Y5Ir2Pd (I4/mcm, no. 140); DFT-r2SCAN; unit-cell volume (Z = 4): 775.4 Å³
Ag2MnP2S6 (C2/c, no. 15); r2SCAN+rVV10; unit-cell volume: 905.5 Å³; number of atoms in the cell: 44
CdPdF6 (R-3, no. 148); DFT-r2SCAN; unit cell volume (hexagonal axes): 324.2 Å³; number of formula units Z: 3
IrCo2CuAl2 (P-4m2, no. 115); revPBE (remark: not the ground state; doubtful); cell volume: 95.27 Å³; number of formula units Z: 1
RuPt4NiSi4 (Amm2, no. 38); DFT-r2SCAN; volume of the unit cell (20 atoms): 285.4 Å³
CrSb2S6 (C2/m); r2SCAN+rVV10; unit cell volume (18 atoms): 392.6 Å³; volume per atom: 21.81 Å³
Al7InP3As2Sb3 (Pm); DFT-r2SCAN; conventional cell volume: 397.7 Å³; number of formula units Z: 1; volume per atom: 24.86 Å³
Cd6S5Se (P31m, no. 157); Stillinger-Weber (force field); cell volume V: 303.5 Å³; number of atoms in the cell: 12
Na2PbSe2 (P-3m1, no. 164); DFT-HSE06; unit cell volume: 136.8 Å³; number of atoms in the cell: 5
Zr3S2Se2Te2 (C2/m, no. 12); r2SCAN+D3(BJ); unit cell volume (18 atoms): 486.2 Å³
KFeTiS3 (Cmcm, no. 63); DFT-r2SCAN; cell volume: 492.2 Å³; number of formula units Z: 4
TiNbO4 (Cmmm, no. 65); DFT (LDA); volume of the unit cell: 128.5 Å³; number of formula units Z: 2